When WMoV4Ti2C4 [Cm, No. 8] is calculated with HSE06 hybrid DFT, the unit-cell volume is 275.2 Å³, the number of formula units Z is 2 and the volume per atom is 11.47 Å³.